At the r2SCAN level, V3CoNi2 (P4/mmm) shows a logarithmic volume derivative of the magnetic moment of 7.66 and a bulk modulus (K) of 206 GPa.
At the r2SCAN+rVV10 level, the Pm-3m LaZn (110)/P-6m2 WN (0001) interface shows a work of separation W<sub>sep</sub> of 4.09 J m⁻², a closest atomic contact across the interface of 2.05 Å and a V<sub>CPD</sub> of -3.89 eV.